Simulation summary

DFT (r2SCAN) gives Ce4Rh12Si (No. 229) a permittivity at 633 nm (ε1) of 8.0 and a permittivity at 633 nm (ε2) of 19.
DFT (r2SCAN) predicts that FeRuAl2 (P4/mmm) has a permittivity at 633 nm (ε1) of -4.6 and a permittivity at 633 nm (ε2) of 21.
DFT (r2SCAN) gives Ir4PtAl5 (No. 123) a permittivity at 633 nm (ε1) of -3.5 and a permittivity at 633 nm (ε2) of 11.
r2SCAN+rVV10 gives RhAuBi4 (C2/c) a permittivity at 633 nm (ε1) of 0.57 and a permittivity at 633 nm (ε2) of 27.
DFT (r2SCAN) gives Ba2Pt3AuIn4 (No. 115) a permittivity at 633 nm (ε1) of -8.7 and a permittivity at 633 nm (ε2) of 16.
DFT (r2SCAN) predicts that Ru2VIn (No. 123) has a permittivity at 633 nm (ε1) of 15 and a permittivity at 633 nm (ε2) of 37.
DFT (r2SCAN) gives BaMg4Au4 (No. 137) a permittivity at 633 nm (ε1) of -15 and a permittivity at 633 nm (ε2) of 14.
DFT (r2SCAN) gives Y3Ag3SbS8 (No. 166) a permittivity at 633 nm (ε1) of 8.2 and a permittivity at 633 nm (ε2) of 0.31.
DFT (r2SCAN) gives La3B2N4 (No. 71) a permittivity at 633 nm (ε1) of 6.0 and a permittivity at 633 nm (ε2) of 3.3.
DFT (r2SCAN) gives Ti3Ni4Zn2 (No. 164) a permittivity at 633 nm (ε1) of 6.8 and a permittivity at 633 nm (ε2) of 21.
DFT (r2SCAN) gives Hf5Rh4Zn (No. 123) a permittivity at 633 nm (ε1) of -4.3 and a permittivity at 633 nm (ε2) of 14.
DFT (r2SCAN) gives W4Mo5 (No. 139) a permittivity at 633 nm (ε1) of 4.2 and a permittivity at 633 nm (ε2) of 30.
DFT (r2SCAN) gives Ba2Mg6Ag3 (No. 189) a permittivity at 633 nm (ε1) of -13 and a permittivity at 633 nm (ε2) of 9.1.
DFT (r2SCAN) predicts that BaRhCuZn (No. 160) has a permittivity at 633 nm (ε1) of -2.1 and a permittivity at 633 nm (ε2) of 15.
DFT (r2SCAN) predicts that LaMgAg2Al (No. 119) has a permittivity at 633 nm (ε1) of -9.2 and a permittivity at 633 nm (ε2) of 13.
DFT (r2SCAN) gives SrCu3P2 (No. 12) a permittivity at 633 nm (ε1) of 9.2 and a permittivity at 633 nm (ε2) of 12.
DFT (r2SCAN) gives Mg8IrIn2 (No. 71) a permittivity at 633 nm (ε1) of -5.0 and a permittivity at 633 nm (ε2) of 30.
DFT (r2SCAN) predicts that YAgAu2Al2 (No. 164) has a permittivity at 633 nm (ε1) of -9.3 and a permittivity at 633 nm (ε2) of 12.
DFT (r2SCAN) gives ScPt2Al (No. 47) a permittivity at 633 nm (ε1) of -4.8 and a permittivity at 633 nm (ε2) of 16.
DFT (r2SCAN) predicts that Ta2Au (I4/mmm) has a permittivity at 633 nm (ε1) of -1.4 and a permittivity at 633 nm (ε2) of 22.
DFT (r2SCAN) gives TiNbGe2As2 (P4mm) a permittivity at 633 nm (ε1) of 20 and a permittivity at 633 nm (ε2) of 19.
DFT (r2SCAN) predicts that Fe4Ir2InSi (No. 115) has a permittivity at 633 nm (ε1) of -2.3 and a permittivity at 633 nm (ε2) of 24.
r2SCAN+rVV10 gives NiSnBi (No. 166) a permittivity at 633 nm (ε1) of -0.80 and a permittivity at 633 nm (ε2) of 20.
DFT (r2SCAN) predicts that Ni3RuSi2 (No. 26) has a permittivity at 633 nm (ε1) of 3.7 and a permittivity at 633 nm (ε2) of 20.